First-principles data

HSE06 gives Sb on Si's site next to interstitial Si in diamond cubic Si (Fd-3m) (remark: shallow levels aren't counted) a highest stable charge of 3 e. r²SCAN predicts that La2Pd2Si (C2/c) has a mean interband ε2 from 800 to 2500 nm of 38. GGA-PBEsol gives LaSeF (P63/mmc) (+2% biaxial strain in the (0001) plane) a volume of 20.9 Å³ per atom. SCAN+rVV10 gives Ca6In2O (Fm-3m) (biaxial ε_∥ = +2%, (110) plane) a density of states within about 0.2 eV of the Fermi level of 0.998 states/eV per atom. r²SCAN gives AgAu2Sn4 (C2/m) (remark: metallic, and in good metals electrons carry most of the heat) a bulk over shear modulus of 3.62, a longitudinal sound speed of 2.97 km/s, a transverse sound speed of 1.34 km/s, a mean sound speed of 1.51 km/s, a Debye temperature of 155 K and a minimum lattice thermal conductivity of 0.38 W/(m K). G0W0+BSE gives MgCN2 (R-3m) (-1% uniaxial strain along [0001]) a binding energy of the lowest direct exciton of 1.303 eV and a refractive index at 589 nm with excitons of 1.901. r²SCAN predicts that B4Os5Sc2 (Pbam) has a colour CIELAB (L*) of 76, a colour CIELAB (a*) of 0.00, a colour CIELAB (b*) of 0.00 and a colour CIELAB (C*) of 0.00. RPBE predicts that the (10-10) surface plane of Co5Eu (P6/mmm) has an adsorption energy of whole N2 in RPBE of -0.94 eV. r²SCAN predicts that EuO4PRb (Pnma) has a formation energy of -2.83 eV per atom. r²SCAN+rVV10 predicts that AuBrRb2 (Cmcm) has an electron effective mass of 0.58 electron masses. r²SCAN predicts that the (10-11) surface plane of BIr2 (P6_3/mmc) has a surface energy of 2.17 J/m². r²SCAN+rVV10 with HSE06 band edges predicts that Rh(110) [Fm-3m] on Ta3N5(001) [Cmcm], coincidence cell 2 (remark: this method failed a lab check: a barrier's change between two metals on one substrate) has an electron barrier of 0.584 eV and a hole barrier of 1.65 eV. HSE06 gives Mn2NiSe3 (P2_1/m) a theoretical band gap of 0.00 eV. r²SCAN+rVV10 gives ordered Cs1.5Rb0.5PbSn0.5Si0.5 (Cc) a magnetic moment of 0.00 μB per atom. DD-r²SCANH with spin-orbit coupling gives Br4CaNa2 (I4/mmm) an excess of the least direct gap over the band gap by DD-r2SCANH of 0.10 eV. GGA-PBEsol predicts that F8HgSr3 (Pm-3m) has an electron effective mass of 0.65 electron masses. r²SCAN predicts that AgCaSn2 (I4/mmm) has a colour CIELAB (L*) of 89, a colour CIELAB (a*) of 1, a colour CIELAB (b*) of 0.00 and a colour CIELAB (C*) of 1. GGA-PBEsol gives CoNiZn2 (I4/mmm) a volume of 11.3 Å³ per atom. r²SCAN+rVV10 predicts that LuNiRbS3 (P2_1/m) has a nearest neighbours (Ni–S) of 2.24 Å, a nearest neighbours (Lu–S) of 2.62 Å and a nearest neighbours (Rb–S) of 3.29 Å. r²SCAN gives K3Np2O9Tl (P-3m1) a nearest neighbours (Np–O) of 2.00 Å, a nearest neighbours (Tl–O) of 2.25 Å and a nearest neighbours (K–O) of 2.98 Å. r²SCAN gives CaIn4LaRh2 (Amm2) a mean Bader basin volume (Ca) of 14.3 Å³, a mean Bader basin volume (La) of 23.0 Å³, a mean Bader basin volume (Rh) of 23.8 Å³ and a mean Bader basin volume (In) of 24.2 Å³. mTASK predicts that the (11-20) surface plane of NiTe (R3m) (20.7 Å slab) has a theoretical band gap of 0.00 eV. r²SCAN predicts that CdK2O4Zn2 (C2/m) has a hole mass (along b) of 0.68 m_e. r²SCAN, from the optical spectrum gives Nb4O12Sr3 (Im-3m) a plasma energy of the free electrons of 3.69 eV.